DFT results

Crystal, Space group, Method, Result
AlYGe, "Cmcm, no. 63", r2SCAN, unit cell volume 243.2 Å³; number of atoms in the cell 12
Y2Ga, I4/mmm, HSE06, unit cell volume 160.2 Å³; number of atoms in the cell 6
In4AlAs4Sb, R3m, PET-MAD-S 1.6+D3(BJ) (machine-learned potential), unit cell volume (hexagonal axes) 845.4 Å³; number of formula units Z 3
In2Rh3Mg, "P-3m1, no. 164", r2SCAN+D3(BJ)-ATM, unit cell volume (6 atoms) 94.39 Å³
ZnGeO2, "Cmc21, no. 36", rev-vdW-DF2, unit cell volume 190.5 Å³; number of atoms in the cell 16; volume per atom 11.91 Å³
AgTiHf2, "P4/mmm, no. 123", HISS, unit cell volume (4 atoms) 79.41 Å³; volume per atom 19.85 Å³
PbHfO3, I4/m, PBEsol, unit cell volume 665.5 Å³; number of formula units Z 8
Ag3TlS2, "P-3m1, no. 164", r2SCAN, unit cell volume (6 atoms) 154.1 Å³; volume per atom 25.68 Å³
BeNaAs, "P63/mmc, no. 194", HSE06, unit cell volume (Z = 2) 112.5 Å³
AlMnSr2O6, "P4/mmm, no. 123", PBEsol, unit cell volume (Z = 1) 107.8 Å³; volume per atom 10.78 Å³
PtTe, "R-3m, no. 166", r2SCAN, "unit cell volume (hexagonal axes, Z = 6) 285.0 Å³"
ZnSe (zinc selenide), "P42/mnm, no. 136", PBEsol, unit cell volume 189.1 Å³; number of atoms in the cell 8